Computed values

Crystal; Symmetry; Functional; Result
tetragonal BiGaO3; I4/m; r2SCAN; net moment m per formula unit 0.00 μ_B
La2Cu2Pb; P4/mbm; PBE; net magnetic moment 0.00 μB/formula unit